Calculations on GeS2 in P-3c1 with vdW-DF-cx yield a calculated least direct gap of 0.69 eV.
With DFT (r2SCAN), we obtain for Ir2GdLaP2O2 in P4mm, #99 a states at Fermi level with spin-orbit coupling of 0.28 per eV per atom.
With r²SCAN with HSE06 band edges, we obtain for interstitial Mg in Mg3WO6 in R-3 (remark: further charges may be stable) a unpaired electrons (charge +2) of 0.00, a unpaired electrons (charge +1) of 1 and a unpaired electrons (charge 0) of 2.
With r²SCAN+U, we obtain for Ni$_{2}$MnSnO$_{6}$ in R3, rhombohedral a magnetic moment of 0.3 μB per atom.
With DFT (r2SCAN), we obtain for V$_{2}$MnIr$_{3}$ in Cmmm, orthorhombic a log moment slope with log volume of 1.63 and a hydrostatic bulk modulus of 251 GPa.
With DD-RSH-CAM, we obtain for a substitutional carbon impurity at the oxygen site (CO) in cubic Sc$_{2}$O$_{3}$ in Ia$\bar{3}$, cubic a transition level above valence band (-1/-2) of 5.00 eV and a transition level below conduction band (-1/-2) of 2.29 eV.
With r²SCAN with HSE06 band edges, we obtain for a native scandium interstitial (Sc$_{i}$) in zircon-type ScPO$_{4}$ in I4$_{1}$/amd, tetragonal (growth conditions giving the lowest defect formation energy) a formation energy with Fermi level in mid gap of 4.44 eV.
Calculations on Co$_{5}$Pd in P$\bar{3}$m1, trigonal with SevenNet-0 (machine-learned potential) yield an elastic constant C44 of 44.62 GPa and a Poisson's ratio (Hill average) of 0.362.
Calculations on W2TaScC4 in #62 with DFT (r2SCAN) yield a volume of 11 Å³ per atom.
Calculations on Mg$_{2}$Cd$_{3}$SSe$_{4}$ in R3m, rhombohedral ((0001) in-plane biaxial strain of -1.5%) with r²SCAN0 yield a calculated smallest direct gap of 2.941 eV.
Calculations on K$_{4}$NiPd$_{3}$O$_{8}$ in C2/m, monoclinic with r²SCAN+U shifted to the HSE06 gap yield a refractive index at 589 nm (nearly perpendicular to the ab plane) of 2.20, a refractive index at 589 nm (along b) of 2.62 and a refractive index at 589 nm (at 6° from a) of 3.14.
Calculations on a substitutional magnesium impurity at the hafnium site (MgHf) in Hf$_{2}$S in P6$_{3}$/mmc, hexagonal (substitution level 1/16) with DFT (PBEsol) yield a density of states within about 0.4 eV of the Fermi level of 0.396 states/eV per atom.